At the the RPA on the volume (on r2SCAN's orbitals) level, SrTh2H6 in Immm shows a RPA equilibrium volume of 13.92 Å³ per atom.

According to the RPA on the volume (on r2SCAN's orbitals), orthorhombic MgCd2S3 in Imm2, no. 44 has a RPA equilibrium volume of 24.05 Å³ per atom.